When Zr2Sc3Sb3 (P6_3/mcm, #193) is calculated with r²SCAN, the density is 6.19 g/cm³, the energy above competing phases is -4 meV/atom, the cohesive energy is 4.80 eV/atom and the states at Fermi level is 0.52 per eV per atom.